Simulation summary

compound; space group; system; method; remark; result
ZnMnO(PO4); C2/c; -; r²SCAN+U shifted to the HSE06 gap; -; "photon energy hν at the 1 per micron onset of direct absorption 3.48 eV; theoretical absorption onset relative to the band gap 0.71 eV; direct absorption coefficient at 589 nm 0.00 per μm; ideal solar cell efficiency for a 0.5 μm thick absorber with direct absorption only 1.1 %"
K3SbS4; Cmc2_1, orthorhombic; -; Boltzmann equation in r²SCAN+rVV10; -; "relative coherence contribution to the lattice thermal conductivity at 300 K (BTE, r2SCAN) 42.59 %; κph anisotropy ratio (max/min, 300 K, r2SCAN-BTE) 1.18; lowest principal lattice thermal conductivity at 300 K from the phonon Boltzmann equation with r2SCAN force constants 0.40 W/mK; ⟨Γ/ω⟩ (phonon BTE, r2SCAN, 300 K) 6.72 %; average lattice thermal conductivity at 300 K (r2SCAN+rVV10) 0.40 W/mK"
Fe3Am(BO3)4; C2; -; DFT-HSE06; -; theoretical direct band gap 3.27 eV
Tl3GaBr6; Cmc2_1, orthorhombic; -; r²SCAN+rVV10; -; formation energy per atom -0.93 eV per atom
W2CrSe4Te2; P3m1, trigonal; -; DFT-r2SCAN; "not the ground state; doubtful: it includes the strain energy of another functional's geometry"; formation energy per atom -0.38 eV per atom
C30H36Br2N2O4; P-1, triclinic; at 1 GPa; HISS; -; electron band mass 2.72 m0
La3Mg3Ir2Pt; P-62m, hexagonal; -; DFT-r2SCAN; -; "La-site Vzz -1.45 ×10²¹ V/m²; absolute value of the nuclear quadrupole coupling constant of lanthanum 7.20 MHz; highest pure quadrupole resonance frequency of lanthanum 1.53 MHz; Mg-site Vzz 0.74 ×10²¹ V/m²; quadrupole asymmetry parameter for magnesium 0.63"
tetragonal CsN3; -; n-type conduction; r²SCAN + spin-orbit coupling; -; maximum S²σ/τ at 300 K for abs(S) ≥ 100 μV/K 15 ×10¹⁰ W/(m K² s)